{"compound": "cubic VWCrMn", "space_group": "#216", "method": "r2SCAN", "states at the Fermi level per eV per atom of its element (V 3d)": 0.36, "states at the Fermi level per eV per atom of its element (W 5d)": 0.25, "states at the Fermi level per eV per atom of its element (Cr 3d)": 0.33, "states at the Fermi level per eV per atom of its element (Mn 3d)": 0.30}
{"compound": "α-samarium(III) sulfide", "space_group": "#62", "method": "r2SCAN", "elastic constant (C11) [GPa]": 116, "elastic constant (C12) [GPa]": 57.6, "elastic constant (C13) [GPa]": 63.6, "elastic constant (C22) [GPa]": 159, "elastic constant (C23) [GPa]": 54.1, "elastic constant (C33) [GPa]": 126}
{"compound": "tetragonal ordered Cd1.5Zn0.5In", "space_group": "#123", "method": "rMS-RPBEl", "volume [Å³ per atom]": 22.1}
{"compound": "ScGa2", "space_group": "P6/mmm", "method": "r2SCAN", "field gradient Vzz (Sc) [×10²¹ V/m²]": -1.78, "field gradient's asymmetry (Sc)": 0.00, "quadrupole coupling size (Sc) [MHz]": 9.47, "highest NQR line (Sc) [MHz]": 2.03, "field gradient Vzz (Ga) [×10²¹ V/m²]": 3.93, "field gradient's asymmetry (Ga)": 0.00}
{"compound": "tetragonal LiNi2P2", "space_group": "#139", "method": "r2SCAN", "resistivity at 300 K (a) [μΩ cm]": 22, "resistivity at 300 K (c) [μΩ cm]": 19}
{"compound": "trigonal ZrSn3S5Te3", "space_group": "#156", "system": "at a pressure of 1.5 GPa", "method": "TM", "density of states within about 0.4 eV of the Fermi level [states/eV per atom]": 0.243}
{"compound": "tetragonal Pd7ZnSb2As2", "space_group": "#139", "method": "r2SCAN", "electrons per atom (filled shells, Sb 5p)": 3.1, "band centre from the Fermi level (filled shells, Sb 5p) [eV]": -3.23, "electrons per atom (filled shells, As 4s)": 1.7, "band centre from the Fermi level (filled shells, As 4s) [eV]": -11.27, "electrons per atom (filled shells, As 4p)": 3.4, "band centre from the Fermi level (filled shells, As 4p) [eV]": -3.60}
{"compound": "PbBiFeTiO6", "space_group": "Imm2", "method": "r2SCAN+U", "largest spin moment within a sphere [μB]": 3.76}
{"compound": "CsBrCl2", "space_group": "P63/mmc", "method": "PBEsol+D4", "mean electronic relative permittivity": 2.475, "long-wavelength refractive index (mean over directions)": 1.573, "birefringence (extraordinary less ordinary index)": 0.432}
{"compound": "orthorhombic CSi3", "space_group": "#31", "method": "HSE06", "density of states within about 0.2 eV of the Fermi level [states/eV per atom]": 0.065}
{"compound": "orthorhombic Ca3Cu4Ge4", "space_group": "#71", "method": "r2SCAN", "remark": "metallic, and in good metals electrons carry most of the heat", "bulk over shear modulus": 2.01, "longitudinal sound speed [km/s]": 4.86, "transverse sound speed [km/s]": 2.66, "mean sound speed [km/s]": 2.97, "Debye temperature [K]": 331, "minimum lattice thermal conductivity [W/(m K)]": 0.80}
{"compound": "orthorhombic BaCaSi", "space_group": "#62", "system": "(001) face, outermost layer Ba, subsurface Si", "method": "r2SCAN", "surface energy [J/m²]": 0.62}
{"compound": "B2NP", "space_group": "P-4m2", "system": "-1.5% biaxial strain in the (110) plane", "method": "GFN1-xTB (tight binding)", "energy relative to the unstrained cell [meV/atom]": 6.311, "mean in-plane stress, positive in tension [GPa]": -7.847}
{"compound": "hexagonal Ba3AmRu2O9", "space_group": "#194", "method": "r2SCAN", "magnetisation [T]": 0.052, "spin polarisation at Fermi level [%]": 100}
{"compound": "monoclinic Fr2LiF3", "space_group": "#12", "method": "r2SCAN", "energy above hull [meV/atom]": 12, "density [g/cm³]": 6.40, "formation energy with spin-orbit coupling [eV/atom]": -2.890}
{"compound": "triclinic Rh5Bi8", "space_group": "#2", "system": "(100) face", "method": "r2SCAN", "remark": "on (100), next to Rh", "barrier to splitting gaseous CH4 in r2SCAN [eV]": 0.33, "barrier to splitting adsorbed CH4 in r2SCAN [eV]": 0.66, "transition-state energy for splitting CH4 in r2SCAN [eV]": 0.33, "energy of CH4's fragments side by side in r2SCAN [eV]": 0.15}
{"compound": "tetragonal ordered InAs0.8Sb0.2", "space_group": "#119", "system": "under uniaxial strain of +2.4% in the [001] direction, other dimensions fixed", "method": "SOGGA", "remark": "without LO-TO splitting", "highest zone-center phonon frequency [cm⁻¹]": 215}
{"compound": "film of Pt(100) [Fm-3m] on SrTiO3(100) [Pm-3m]", "method": "r2SCAN+rVV10 with HSE06 band edges", "remark": "this method failed a lab check: a barrier's change between two metals on one substrate", "electron barrier [eV]": 0.591, "hole barrier [eV]": 2.74, "measured": "Pt on SrTiO3: Schottky barrier for electrons = 0.6 eV (n-type, in air)"}
{"compound": "monoclinic Ca2LaSbO6", "space_group": "#7", "method": "r2SCAN", "largest shear thickness coupling k2 [%]": 0.9, "largest clamped film e31f [C/m²]": 0.59, "largest harvesting figure [GPa]": 1.9}
{"compound": "tetragonal Ba3In2O5Te", "space_group": "#123", "system": "hole carriers", "method": "HSE06 + spin-orbit coupling", "highest power factor over relaxation time (with a coefficient of at least 100 microvolt per K, 300 K) [×10¹⁰ W/(m K² s)]": 4.4}
{"compound": "tetragonal Ba2GaO4", "space_group": "#139", "method": "PBEsol", "lowest optical phonon at the zone centre (negative if imaginary) [cm⁻¹]": 91.12}
{"compound": "orthorhombic CsTc2F11", "space_group": "#72", "method": "r2SCAN", "volume [Å³ per atom]": 18.4}
{"compound": "V3WSe8", "space_group": "Cm", "method": "r2SCAN+rVV10 shifted to the HSE06 gap", "computed onset above band gap [eV]": 0.11, "direct absorption at 589 nm [per μm]": 24, "efficiency of an ideal solar cell 0.5 μm thick by direct absorption [%]": 21.0}
{"compound": "monoclinic RbPCl6", "space_group": "#15", "method": "HSE06", "computed band gap [eV]": 3.32}